DFT results

Q: What does DFT-r2SCAN give for MgPd2In2 in P-3m1?
A: The E_above_hull is 0.0 meV per atom, the cohesion energy is 3.56 eV atom⁻¹, the electronic DOS g(E_F) is 0.32 per eV per atom, the γ_band is 3.85 mJ/(mol K²) and the mass density is 8.03 g/cm3.

Q: What does DFT-r2SCAN give for ZrCu2Al4 in P21/m, No. 11?
A: The E_above_hull is 57 meV per atom, the cohesion energy is 4.35 eV atom⁻¹, the electronic DOS g(E_F) is 0.16 per eV per atom, the γ_band is 2.59 mJ/(mol K²) and the mass density is 5.05 g/cm3.

Task: estimate the r²SCAN+rVV10 result for MgBi2 in Cmcm, No. 63.
Answer: E_above_hull 137 meV per atom, cohesion energy 2.34 eV atom⁻¹, electronic DOS g(E_F) 0.46 per eV per atom, γ_band 3.24 mJ/(mol K²), mass density 8.76 g/cm3 and ΔE_f with SOC -0.024 eV atom⁻¹

Q: What does DFT-r2SCAN give for LaCu5Ag in Pnma, No. 62?
A: The E_above_hull is 0.0 meV per atom, the cohesion energy is 3.90 eV atom⁻¹, the electronic DOS g(E_F) is 0.44 per eV per atom, the γ_band is 7.28 mJ/(mol K²) and the mass density is 8.55 g/cm3.

Q: What does r²SCAN+rVV10 give for CaBi5 in Cmmm, No. 65?
A: The E_above_hull is 105 meV per atom, the cohesion energy is 2.71 eV atom⁻¹, the electronic DOS g(E_F) is 0.44 per eV per atom, the γ_band is 6.18 mJ/(mol K²), the mass density is 9.74 g/cm3 and the ΔE_f with SOC is -0.224 eV atom⁻¹.

Task: estimate the DFT-r2SCAN result for BaRh3Si2 in Imma, No. 74.
Answer: E_above_hull 0.0 meV per atom, cohesion energy 5.49 eV atom⁻¹, electronic DOS g(E_F) 0.33 per eV per atom, γ_band 4.62 mJ/(mol K²) and mass density 8.11 g/cm3

Q: What does DFT-r2SCAN give for Ti3MnIr2 in P4/mmm, No. 123?
A: The E_above_hull is 48 meV per atom, the cohesion energy is 5.98 eV atom⁻¹, the electronic DOS g(E_F) is 0.75 per eV per atom, the γ_band is 10.62 mJ/(mol K²), the mass density is 11.37 g/cm3 and the ΔE_f with SOC is -0.723 eV atom⁻¹.

Q: What does DFT-r2SCAN give for Zn4GaAl7 in P-3m1?
A: The E_above_hull is 41 meV per atom, the cohesion energy is 2.78 eV atom⁻¹, the electronic DOS g(E_F) is 0.34 per eV per atom, the γ_band is 9.7 mJ/(mol K²) and the mass density is 4.62 g/cm3.